Calculated properties

r²SCAN run on Zr₃O₄F₄ (space group P4̄3m) finished: cell volume V = 128.0 Å³, number of atoms in the cell = 11
r²SCAN run on HfZrTi₂S₈ (space group Pmm2) finished: cell volume V = 280.3 Å³, number of formula units Z = 1, volume per atom = 23.36 Å³
PBE+D3(BJ) run on ScTaSe₂Te₂ (space group P6̄m2) finished: cell volume V (6 atoms) = 148.8 Å³, volume per atom = 24.80 Å³
LDA run on fergusonite YNbO₄ (space group C2/c) finished: cell volume V (24 atoms) = 285.1 Å³, volume per atom = 11.88 Å³
LDA run on Sc₂SnSe₄ (space group Fd3̄m) finished: cell volume V = 1458 Å³, number of formula units Z = 8
r2SCAN+rVV10 run on alpha-Li₃BN₂ finished: cell volume V = 110.2 Å³, number of formula units Z = 2
r²SCAN run on CdGeTeO₆ (space group P312) finished: cell volume V (Z = 1) = 108.0 Å³, volume per atom = 12.00 Å³
r²SCAN run on Li₂Mg₂Te₃ (space group Cmcm) finished: cell volume V = 870.0 Å³, number of atoms in the cell = 28
MACE-MPA-0 (machine-learned potential) run on Ba2ScO3 (space group Immm) finished: cell volume V (12 atoms) = 234.1 Å³, volume per atom = 19.51 Å³
SevenNet-0 (machine-learned potential) run on PbTiTeO₆ (space group P312) finished: cell volume V = 131.1 Å³, number of atoms in the cell = 9
r²SCAN run on Ba2RuO3 (space group Immm) finished: cell volume V (Z = 2) = 211.0 Å³, volume per atom = 17.58 Å³
LDA run on Pb₂TiVS₆ (space group Pmm2) finished: cell volume V (Z = 1) = 211.8 Å³
r2SCAN+U run on Ag2MnV2O8 (space group P1) finished: cell volume V (13 atoms) = 172.2 Å³
PBEsol run on Y₃HfZr₂P₆ (space group C2/m) finished: cell volume V = 470.5 Å³, number of formula units Z = 2
HSE06 run on Nb₈Cu₂AlIn (space group P422) finished: cell volume V = 205.8 Å³, number of formula units Z = 1
PBEsol run on NbNi5Mo6 (space group Immm) finished: cell volume V = 324.8 Å³, number of atoms in the cell = 24
PET-OMat-S (machine-learned potential) run on Mg₂BiVN₄ (space group I4̄m2) finished: cell volume V = 184.8 Å³, number of atoms in the cell = 16, volume per atom = 11.55 Å³
SevenNet-0 (machine-learned potential) run on CsHO (space group Cmc2₁) finished: cell volume V (Z = 4) = 230.5 Å³, volume per atom = 19.21 Å³
r²SCAN run on Sr₂CuWO₆ (space group C2/m) finished: cell volume V = 251.8 Å³, number of formula units Z = 2
PET-OMat-S (machine-learned potential) run on monoclinic Cu₂GeS₃ (space group Cc) finished: cell volume V = 450.6 Å³, number of atoms in the cell = 24
PBEsol run on CsRbLi2SnO4 (space group P-1) finished: cell volume V = 303.2 Å³, number of formula units Z = 2
PBEsol run on PdNi₃Ge₂ (space group P4mm) finished: cell volume V (Z = 1) = 76.15 Å³
r²SCAN run on LiMgZrAu (space group F-43m) finished: cell volume V (16 atoms) = 284.3 Å³
PBE run on VNi2B12 (space group C2/c) finished: cell volume V (Z = 4) = 459.0 Å³, volume per atom = 7.650 Å³